| formula | space group | functional | energy above hull [meV/atom] | cohesive energy [eV/atom] | states at Fermi level [per eV per atom] | unenhanced Sommerfeld coefficient [mJ/(mol K²)] | density [g/cm³] |
|---|---|---|---|---|---|---|---|
| Zn2Pd2Ca | I4/mmm | DFT (r2SCAN) | 76 | 3.21 | 0.32 | 3.75 | 6.83 |